Calculated properties

Q: What does r2SCAN give for Ca8Rh2Pd (Cm)?
A: The nearest neighbours (Ca–Rh) is 2.84 Å and the nearest neighbours (Ca–Pd) is 3.02 Å.

Task: estimate the r²SCAN+rVV10 result for rhombohedral AgScO2 (01-12) with a cubic FeSi (100) overlayer.
Answer: work of separation 1.80 J/m², shortest distance across 1.74 Å and interface dipole 0.768 eV